Computed values

## barium titanium nitride BaTi2N3 (I4/mmm)
a learned potential, on a structure that the potential relaxed and DFT didn't results
volume after relaxation with a machine-learning interatomic potential instead of DFT: 13.39 Å3/atom
MLIP formation energy (MLIP-relaxed structure, no DFT relaxation): -1.384 eV/atom
energy relative to competing phases from a machine-learning potential, on a geometry optimized with the potential but not with DFT: 138 meV per atom